Crystal & Space group & Case & Functional & Mean isomer shift δ with respect to metallic ruthenium [mm/s] \\
\hline
ZrNb₄Ru₅ & P4/mmm, No. 123 & Ru-99 Mossbauer data & r2SCAN meta-GGA & 0.02 \\
Ta2Ru5ZnB2 & P4/mbm & 99Ru Mössbauer spectrum & r2SCAN meta-GGA & -0.21 \\
Ru4Al13 & C2/m & 99Ru Mössbauer spectrum & r2SCAN meta-GGA & -0.28 \\
Mo₂Ru₅AlB₂ & P4/mbm, No. 127 & Ru-99 Mossbauer data & r2SCAN meta-GGA & -0.17 \\